compound & symmetry & method & result \\
\hline
Sr2CuSb2O8 & C2/m & r2SCAN+U & volume 14.3 Å³/atom \\
Ba₂AgPuO₆ & C2/m & r2SCAN+U & field gradient Vzz (Ag) -1.41 ×10²¹ V/m²; field gradient's asymmetry (Ag) 0.92; field gradient Vzz (Ba) -5.87 ×10²¹ V/m²; field gradient's asymmetry (Ba) 0.76; quadrupole coupling size (Ba) 33.5 MHz; highest NQR line (Ba) 18.3 MHz \\